DFT results

According to MS2, rhombohedral Sb$_{2}$Te$_{3}$ has a unit-cell volume (hexagonal axes) of 495.7 Å³, a number of atoms in the cell of 15 and a volume per atom of 33.05 Å³.

According to r²SCAN, tetragonal titanium telluride (Ti$_{3}$Te) [I$\bar{4}$] has a volume of the unit cell of 587.8 Å³ and a number of atoms in the cell of 32.

According to PBE, tetragonal lutetium gallium oxide (LuGaO$_{3}$) [I4/mcm] has a unit-cell volume of 219.2 Å³ and a number of formula units Z of 4.

According to r²SCAN, CoCu3Si8P12 [P1] has a unit cell volume of 427.0 Å³ and a number of atoms in the cell of 24.

At the LDA level, cubic CsRb intermetallic [Pm$\bar{3}$m] shows a unit-cell volume of 144.1 Å³, a number of atoms in the cell of 2 and a volume per atom of 72.06 Å³.

At the EAM (force field) level, Ti2CuAl [Pmmm] (remark: doubtful: it relaxed to a cell whose proportions differ from the given one's by over 8%) shows a unit cell volume of 64.23 Å³ and a number of atoms in the cell of 4.

At the r²SCAN level, Au2In3Sn [P-4m2] shows a unit cell volume (6 atoms) of 144.7 Å³.

At the r2SCAN+rVV10 level, Y8Ge3Te4S [R-3m] shows a cell volume (hexagonal axes) of 1283 Å³ and a number of formula units Z of 3.